- chalcopyrite CuAlTe2, element: Te: PBEsol, harmonic, at constant volume PBEsol harmonic phonon heat capacity CV at 298 K 93.6 J/(mol K)
- Ti2O3(CNO)2 [P-1]: PBEsol, harmonic, at constant volume PBEsol harmonic phonon heat capacity CV at 298 K 197 J/(mol K)
- DyPtGe [Pnma]: PBEsol, harmonic, at constant volume PBEsol harmonic phonon heat capacity CV at 298 K 72.3 J/(mol K)
- CsSrHTe [P-6m2], element: Sr: PBEsol, harmonic, at constant volume PBEsol harmonic phonon heat capacity CV at 298 K 86.4 J/(mol K)